First-principles data

NiNbAs [Pnma, No. 62]; PBEsol+DMFT at 600 K with a fixed double counting, paramagnetic; energy gap from paramagnetic DMFT 0.0 eV; mass renormalisation factor within DMFT 1.18; DMFT electronic specific heat coefficient per formula unit 1.0 mJ/(mol K²); instantaneous on-site magnetic moment m_inst (DMFT) 1.724 μB; DMFT local moment m_loc on long timescales 0.02 μB
SiO2 [C2221, No. 20], p-type carriers; HSE06+SOC; thermopower at 600 K for a doping level of 1e+18 cm⁻³ 769 uV/K; thermopower at 600 K for a doping level of 1e+19 cm⁻³ 571 uV/K; thermopower at 600 K for a doping level of 1e+20 cm⁻³ 373 uV/K; thermopower at 600 K for a doping level of 1e+21 cm⁻³ 182 uV/K
NaLi3N4H8 [I-4, No. 82], (1 1 2) facet, top layer NaLiH, then H, from the bulk band edges; HSE06; surface electron affinity (EA) 0.74 eV
CaBi2 [Cmcm]; PBEsol+SOC; root-mean-square Fermi velocity 0.56 ×10⁶ m/s; Allen–Dynes logarithmically averaged phonon energy 7.3 meV; root-mean-square phonon energy ħω_2 weighted by electron–phonon coupling 9.3 meV; λ⟨(ħω)²⟩ 47 meV²; λ-weighted median phonon energy 7.5 meV; phonon cutoff energy 21 meV
Sn4Mg6Ba [P-6m2, No. 187]; r²SCAN; principal component of the electric field gradient at the barium site -8.78 ×10²¹ V/m²; η_Q(Ba) 0.00; Ba NQCC (absolute value) 50.1 MHz; highest ν_NQR(Ba) 25.0 MHz
ScKFr2I6 [Fm-3m, No. 225], constrained to the Fr2KYI6 lattice; GGA-PBEsol (remark: without LO-TO splitting); highest-frequency Γ mode without LO–TO splitting 201 cm⁻¹
Y(0001)–YF3(001) interface; r2SCAN+rVV10; interfacial distance 1.98 Å
Pb2Ni2BaO7 [I4/mmm, No. 139], constrained to the BaNi2Sn2O7 lattice; r2SCAN+rVV10; N(E) within ~0.4 eV of E_F 0.057 states/eV per atom; spin polarization P close to the Fermi level 67.68 %; largest atomic spin magnetic moment 1.677 μB